First-principles data

Calculations on tetragonal SrZrO3 (I4/mcm) with r²SCAN yield a unit cell volume of 278.4 Å³, a number of formula units Z of 4 and a volume per atom of 13.92 Å³.
With PET-OMAD-S (machine-learned potential), we obtain for LaYAu2Ge2 (Imm2) a unit cell volume (Z = 4) of 526.9 Å³.
Calculations on LiAgGa2O4 (P3m1) with PET-OMAD-S+D3(BJ) (machine-learned potential) yield a unit cell volume of 186.8 Å³, a number of formula units Z of 2 and a volume per atom of 11.68 Å³.
With HSE, we obtain for Sn5C (P-6m2) a cell volume V (Z = 2) of 339.5 Å³.
Calculations on Fe2TeSe3 (Pm) with GGA-PBEsol yield a volume of the conventional unit cell (6 atoms) of 102.2 Å³.
Calculations on SmN (Fm-3m) with GGA-PBE yield a cell volume of 130.2 Å³ and a number of atoms in the cell of 8.
Calculations on In2Ga5PSb6 (R3m) with optPBE-vdW yield a cell volume V (hexagonal axes) of 1297 Å³ and a number of atoms in the cell of 42.
Calculations on γ-In2Se3 (P61) with PET-OMAD-S (machine-learned potential) yield a volume of the unit cell of 858.8 Å³ and a number of atoms in the cell of 30.
With HSE, we obtain for CdZn3Se4 (P-43m) a unit cell volume of 196.2 Å³, a number of formula units Z of 1 and a volume per atom of 24.53 Å³.
Calculations on BaNb2WSe6 (P-62m) with HSE yield a volume of the unit cell of 255.1 Å³, a number of atoms in the cell of 10 and a volume per atom of 25.51 Å³.
Calculations on B11 ZrAg (P4/nmm) with DFT-LDA yield a conventional cell volume (4 atoms) of 75.37 Å³ and a volume per atom of 18.84 Å³.
Calculations on NaCl-type CdSe with PBEsol+D3(BJ) yield a volume of the conventional unit cell of 172.5 Å³ and a number of atoms in the cell of 8.
Calculations on Be3WN4 (Pmn21) with r²SCAN yield a unit-cell volume of 142.4 Å³ and a number of formula units Z of 2.
Calculations on Mg2ZnO3 (Immm) with GGA-PBE yield a unit cell volume of 117.7 Å³, a number of atoms in the cell of 12 and a volume per atom of 9.805 Å³.
With GFN1-xTB (tight binding), we obtain for ordered Si0.5Sn0.5 (F-43m) a unit-cell volume (8 atoms) of 219.5 Å³.
Calculations on GeSi2 (P2/m) with PET-MAD-S 1.6 (machine-learned potential) yield a unit cell volume (12 atoms) of 251.6 Å³.
Calculations on Sr2CoTcO6 (P-1) with r²SCAN+U yield a unit-cell volume of 122.1 Å³ and a number of atoms in the cell of 10.
Calculations on MgBeSc2O5 (P2/m) with GGA-PBE yield a unit-cell volume of 196.9 Å³ and a number of formula units Z of 2.
Calculations on YCu6Sb (P4/mmm) with MACE-MPA-0 (machine-learned potential) yield a cell volume of 123.4 Å³ and a number of atoms in the cell of 8.
Calculations on ordered PbCdSe0.5S0.5Te (Pm) with PET-MAD-S 1.6 (machine-learned potential) yield a unit cell volume of 225.3 Å³, a number of atoms in the cell of 8 and a volume per atom of 28.17 Å³.
With r²SCAN, we obtain for Sr4La5In5Ta2O24 (P1) a volume of the unit cell (40 atoms) of 567.6 Å³.
Calculations on PdTeO3 (C2/m) with rVV10 (remark: doubtful: a reported test of magnetic order or of stability may not show what is said of it) yield a unit cell volume of 289.9 Å³ and a number of formula units Z of 4.
With r²SCAN+rVV10, we obtain for Ca2P (R-3m) a volume of the conventional unit cell (hexagonal axes) of 312.4 Å³ and a number of formula units Z of 3.
With HSE, we obtain for ZrCu2Ge2 (Fmmm) a unit-cell volume of 310.0 Å³ and a number of atoms in the cell of 20.